DFT results

Hg4STe3 (space group P-43m)
functional: SevenNet-l3i5+D3(BJ) (machine-learned potential)
cell volume per atom: 32.8 Å3/atom

Na₃CrV₃Se₈ (space group R3̄m, no. 166)
functional: r2SCAN
formation energy from the elements: -1.06 eV/atom

Rb₂AuI (space group Fm3̄m, no. 225)
functional: r2SCAN
remark: without LO-TO splitting
highest optical phonon frequency at Γ: 74 cm⁻¹

Rb₂ThO₃ (space group C2/m, no. 12)
functional: r2SCAN
electron effective mass along a direction 3° from [100]: 0.48 mₑ
electron effective mass at 3° from c*: 0.51 mₑ
effective mass of electrons along the crystallographic b axis: 0.52 mₑ